Calculated properties

We ran r2SCAN meta-GGA on Hf2ZrC2N (space group P63/mmc) and found that its volume of the conventional unit cell (24 atoms) is 296.9 Å³.

When NdN (space group Fm-3m) is calculated with BLYP, the volume of the conventional unit cell (8 atoms) is 143.0 Å³.

When MnCrAlB2 (space group C2/m) is calculated with HSE06 hybrid DFT, the volume of the conventional unit cell (Z = 4) is 178.6 Å³.

When Ga2AlB2P5 (space group R3m) is calculated with PET-OMat-S (machine-learned potential), the volume of the conventional unit cell (hexagonal axes, Z = 3) is 510.2 Å³ and the volume per atom is 17.01 Å³.

When GaSb (space group I-4m2) is calculated with DFT-LDA, the volume of the conventional unit cell (4 atoms) is 89.32 Å³ and the volume per atom is 22.33 Å³.

When Na2Au9Zn8 (space group R-3m) is calculated with r2SCAN meta-GGA, the volume of the conventional unit cell (hexagonal axes) is 1012 Å³ and the number of formula units Z is 3.

We ran GFN1-xTB (tight binding) on AlB3N3P (space group Imm2) and found that its volume of the conventional unit cell (16 atoms) is 178.0 Å³.

When WTi3O8 (space group C222) is calculated with DFT (PBEsol), the volume of the conventional unit cell is 280.2 Å³ and the number of formula units Z is 2.

When Sn3O4 (space group P42/mbc) is calculated with r2SCAN meta-GGA, the volume of the conventional unit cell is 468.4 Å³ and the number of formula units Z is 4.

We ran HSE06 hybrid DFT on KBrF2 (space group R-3m) and found that its volume of the conventional unit cell (hexagonal axes, 12 atoms) is 294.6 Å³.

When Pt7Ag6 (space group R-3m) is calculated with r2SCAN meta-GGA, the volume of the conventional unit cell (hexagonal axes) is 665.3 Å³ and the number of atoms in the cell is 39.

When Mn2CuIn (space group F-43m) is calculated with DFT (PBEsol), the volume of the conventional unit cell (16 atoms) is 227.3 Å³ and the volume per atom is 14.21 Å³.

We ran PBE+U on GdFe6Si6 (space group P6/mmm) and found that its volume of the conventional unit cell (13 atoms) is 165.8 Å³ and its volume per atom is 12.75 Å³.

When Al2PNbO8 (space group Cmmm) is calculated with r2SCAN meta-GGA, the volume of the conventional unit cell is 218.8 Å³, the number of formula units Z is 2 and the volume per atom is 9.118 Å³.

We ran HSE06 hybrid DFT on ZnSO4 (space group F-43m) and found that its volume of the conventional unit cell is 475.0 Å³, its number of formula units Z is 4 and its volume per atom is 19.79 Å³.

We ran Stillinger-Weber (force field) on 15R-ZnS and found that its volume of the conventional unit cell (hexagonal axes, Z = 15) is 592.4 Å³.

When TiBrCl (space group P-3m1) is calculated with HSE06+D3, the volume of the conventional unit cell is 131.2 Å³ and the number of atoms in the cell is 6.

When Ga5AlN3As3 (space group P3m1) is calculated with r2SCAN meta-GGA, the volume of the conventional unit cell is 198.0 Å³, the number of atoms in the cell is 12 and the volume per atom is 16.50 Å³.

We ran r2SCAN meta-GGA on Y6Fe4AgAu (space group I4/mmm) (remark: doubtful: it relaxed to a cell whose proportions differ from the given one's by over 8%) and found that its volume of the conventional unit cell is 525.2 Å³, its number of atoms in the cell is 24 and its volume per atom is 21.88 Å³.

When Hf2GeSb3 (space group P-4m2) is calculated with PET-OMat-S (machine-learned potential), the volume of the conventional unit cell (Z = 1) is 135.7 Å³.

When Li7Sr4Pt4Al8 (space group R-3m) is calculated with r2SCAN meta-GGA, the volume of the conventional unit cell (hexagonal axes) is 1499 Å³, the number of formula units Z is 3 and the volume per atom is 21.73 Å³.

When WCu4 (space group R-3m) is calculated with PET-OMat-S (machine-learned potential), the volume of the conventional unit cell (hexagonal axes) is 195.7 Å³, the number of formula units Z is 3 and the volume per atom is 13.05 Å³.

When T2-MgAl2C2 is calculated with r2SCAN+rVV10, the volume of the conventional unit cell (Z = 1) is 56.50 Å³.

We ran DFT (PBEsol) on B1 SrSe and found that its volume of the conventional unit cell (8 atoms) is 238.8 Å³.

When Mn4Fe (space group I4/m) is calculated with DFT (PBEsol) (remark: doubtful: it relaxed to a cell whose proportions differ from the given one's by over 8%), the volume of the conventional unit cell (10 atoms) is 105.9 Å³ and the volume per atom is 10.59 Å³.

We ran SCAN on vacancy-ordered double perovskite Cs2TeI6 and found that its volume of the conventional unit cell is 1655 Å³ and its number of atoms in the cell is 36.

When α-GaGeTe is calculated with vdW-DF-cx, the volume of the conventional unit cell (hexagonal axes) is 496.1 Å³ and the number of atoms in the cell is 18.

When Ti3N2O3 (space group Cm) is calculated with PET-OMAD-S (machine-learned potential), the volume of the conventional unit cell (32 atoms) is 359.5 Å³.

When SrCd2InGe (space group I4mm) is calculated with DFT (PBEsol), the volume of the conventional unit cell (10 atoms) is 245.8 Å³ and the volume per atom is 24.58 Å³.

When AlSe (space group P63/mmc) is calculated with HSE06 hybrid DFT, the volume of the conventional unit cell is 221.2 Å³ and the number of formula units Z is 4.

When Ge3SiO8 (space group P2/m) is calculated with rigid-ion Morse (force field), the volume of the conventional unit cell (12 atoms) is 109.6 Å³.

When Hf3ZrO8 (space group P-4m2) is calculated with SevenNet-l3i5 (machine-learned potential), the volume of the conventional unit cell is 136.6 Å³, the number of formula units Z is 1 and the volume per atom is 11.38 Å³.